Q: What does WC give for rhombohedral SnSiGeC [R3m]?
A: The unit-cell volume (hexagonal axes) is 225.4 Å³ and the number of atoms in the cell is 12.

Q: What does MACE-MPA-0 (machine-learned potential) give for rhombohedral CsSrBr3 (cesium strontium bromide) [R3c] (remark: doubtful)?
A: The unit-cell volume (hexagonal axes) is 1274 Å³ and the number of formula units Z is 6.

Q: What does SevenNet-0 (machine-learned potential) give for KReF6 [Fm-3m]?
A: The unit-cell volume is 753.8 Å³, the number of atoms in the cell is 32 and the volume per atom is 23.56 Å³.

Task: estimate the PET-OMAD-S (machine-learned potential) result for tetragonal MgSO4 (magnesium sulfate) [I41/amd].
Answer: unit-cell volume (Z = 4) 244.6 Å³ and volume per atom 10.19 Å³

Q: What does B3LYP give for orthorhombic ordered Sn0.9375Ge0.0625O2 [Fmmm]?
A: The unit-cell volume is 2337 Å³, the number of atoms in the cell is 192 and the volume per atom is 12.17 Å³.

Task: estimate the r2SCAN result for rock salt hafnium nitride [Fm-3m].
Answer: unit-cell volume (8 atoms) 92.68 Å³

Q: What does r2SCAN give for tetragonal La2ZnO4 [I4/mmm]?
A: The unit-cell volume (Z = 2) is 205.0 Å³ and the volume per atom is 14.64 Å³.

Task: estimate the PBEsol result for trigonal CoAg3C6N6 [P-31m] (remark: doubtful: two programs disagree under PBEsol).
Answer: unit-cell volume 278.2 Å³, number of formula units Z 1 and volume per atom 17.39 Å³